First-principles data

Ba2Pt4Bi3Sb (P-4m2) by r2SCAN+rVV10 → resistivity × MFP, worst axis 71.7 ×10⁻¹⁶ Ω m²
MgHf2Zr (P4mm) by r2SCAN → imaginary part of the dielectric constant due to interband transitions at 3 eV 14, imaginary part of the dielectric constant due to interband transitions at 5 eV 6.1
Sr2Ir3PdGa4 (P-4m2) by r2SCAN → mean Bader basin volume V_Bader of Sr 17.4 Å³, mean Bader basin volume V_Bader of Ir 26.0 Å³, mean Bader basin volume V_Bader of Pd 20.2 Å³, mean Bader basin volume V_Bader of Ga 14.6 Å³
Pmn2_1 AgCd2GaS4(100) on a P2_13 RuSi(100) substrate by r2SCAN+rVV10 with HSE06 band edges → valence band step from the substrate to the film -1.08 eV, conduction band step from the substrate to the film 0.446 eV
CaMnIn4S8 (R3m) by r2SCAN → stiffness matrix element C11 101 GPa, stiffness matrix element C12 58.1 GPa, stiffness matrix element C13 48.3 GPa, stiffness matrix element C33 92.4 GPa, stiffness matrix element C44 14.1 GPa, stiffness matrix element C14 10.3 GPa
Pd5ZnSe (P4/mmm) by r2SCAN → ρ(300 K) 29.0 μΩ cm
K3Cd2SbO6 (C2/m), silicon on the antimony site by r2SCAN with HSE06 band edges (remark: further charges may be stable) → trap level Et − Ev (0/1-) 1.67 eV, trap depth Ec − Et (0/1-) 1.66 eV
Na3LaY2Te6 (C2/m) by r2SCAN+rVV10 shifted to the HSE06 gap → calculated absorption edge offset above Eg 0.89 eV, direct absorption onset at α = 10 μm⁻¹ 2.96 eV, linear absorption coefficient (direct transitions, 589 nm) 0.00 per μm, ideal solar cell efficiency for a 0.5 μm thick absorber with direct absorption only 5.3 %